Computed values

We ran HSE06 on Zr2TiO3S3 [P31m] and found that its theoretical E_g^dir is 2.25 eV.